First-principles data

Calculations on Ti$_{2}$GaN [R3m, rhombohedral] with PBEsol yield a unit cell volume (hexagonal axes) of 152.1 Å³ and a number of atoms in the cell of 12.
Calculations on NaSi$_{2}$N$_{3}$ [Cmc2$_{1}$, orthorhombic] with r2SCAN yield a unit cell volume of 253.0 Å³, a number of formula units Z of 4 and a volume per atom of 10.54 Å³.
With HSE06, we obtain for La$_{2}$Rh [R$\bar{3}$m, rhombohedral] (remark: doubtful: it relaxed to a cell whose proportions differ from the given one's by over 8%) a volume of the unit cell (hexagonal axes, Z = 3) of 296.2 Å³.
With PBEsol, we obtain for ordered Ag$_{2}$S$_{0.5}$Se$_{0.5}$ [P4mm, tetragonal] a volume of the unit cell of 133.4 Å³ and a number of atoms in the cell of 6.
With optB86b-vdW, we obtain for C15 TaV2 [Fd-3m] a cell volume V of 355.0 Å³ and a number of formula units Z of 8.
Calculations on 3R delafossite YCuO$_{2}$ with PBEsol yield a cell volume (hexagonal axes, Z = 3) of 180.8 Å³.
Calculations on beta-quartz silicon dioxide with PET-OMAD-S+D3(BJ) (machine-learned potential) yield a cell volume V of 123.5 Å³ and a number of atoms in the cell of 9.
With r²SCAN+SOC, we obtain for BaCu$_{3}$ [R$\bar{3}$m, rhombohedral] a cell volume V (hexagonal axes, 12 atoms) of 255.8 Å³.
With SevenNet-0 (machine-learned potential), we obtain for δ-Al$_{3}$Ni$_{2}$ [P$\bar{3}$m1, trigonal] a volume of the conventional unit cell (Z = 1) of 68.89 Å³ and a volume per atom of 13.78 Å³.
With PET-OMat-S (machine-learned potential), we obtain for ZrW$_{2}$C [P6$_{3}$/mmc, hexagonal] a volume of the unit cell (Z = 2) of 121.5 Å³ and a volume per atom of 15.19 Å³.
With PET-OMat-S (machine-learned potential), we obtain for Sn$_{3}$Si$_{7}$ [Cm, monoclinic] a conventional cell volume of 490.4 Å³ and a number of formula units Z of 2.
With r2SCAN, we obtain for Ba$_{4}$PI$_{4}$Br [C2/m, monoclinic] a unit-cell volume (Z = 2) of 930.5 Å³.
With PBEsol, we obtain for Pd$_{20}$AgAu$_{3}$ [I4/mmm, tetragonal] a unit cell volume of 716.7 Å³ and a number of formula units Z of 2.
Calculations on Hf$_{2}$ZrNbO$_{8}$ [P$\bar{4}$m2, tetragonal] with PBEsol yield a unit cell volume of 128.9 Å³, a number of atoms in the cell of 12 and a volume per atom of 10.74 Å³.
Calculations on Ba$_{2}$PdPtTe$_{2}$ [Pc, monoclinic] with r2SCAN yield a cell volume (12 atoms) of 352.4 Å³ and a volume per atom of 29.36 Å³.
With r2SCAN, we obtain for MgNbO$_{3}$ [P$\bar{1}$, triclinic] a cell volume of 110.8 Å³, a number of atoms in the cell of 10 and a volume per atom of 11.08 Å³.
Calculations on AlNbCN [P3m1, trigonal] with PET-MAD-S 1.6 (machine-learned potential) yield a unit cell volume of 50.23 Å³, a number of atoms in the cell of 4 and a volume per atom of 12.56 Å³.
With PET-OMat-S (machine-learned potential), we obtain for Cs$_{2}$Pb$_{2}$Cl$_{3}$Br$_{3}$ [P$\bar{4}$m2, tetragonal] a cell volume V of 406.1 Å³ and a number of atoms in the cell of 10.
With CHGNet 0.3.0 (machine-learned potential), we obtain for TaGe [Cmmm, orthorhombic] a unit-cell volume (4 atoms) of 79.91 Å³ and a volume per atom of 19.98 Å³.
With revPBE, we obtain for ordered Ge$_{0.25}$Si$_{0.75}$O$_{2}$ [R3m, rhombohedral] a volume of the conventional unit cell (hexagonal axes, 36 atoms) of 672.1 Å³.
Calculations on Nd2OsFe6Ge4 [R-3m] with PBE yield a cell volume V (hexagonal axes) of 700.8 Å³ and a number of formula units Z of 3.
With BEEF-vdW, we obtain for copper zinc silicon sulfide [Pmn2$_{1}$, orthorhombic] a volume of the conventional unit cell of 300.2 Å³, a number of atoms in the cell of 16 and a volume per atom of 18.76 Å³.
Calculations on ZrPtSi [Pnma, orthorhombic] with PBEsol yield a conventional cell volume of 192.3 Å³ and a number of formula units Z of 4.
With PBEsol, we obtain for CaAl$_{2}$C$_{2}$ [P$\bar{3}$m1, trigonal] a conventional cell volume of 64.40 Å³, a number of atoms in the cell of 5 and a volume per atom of 12.88 Å³.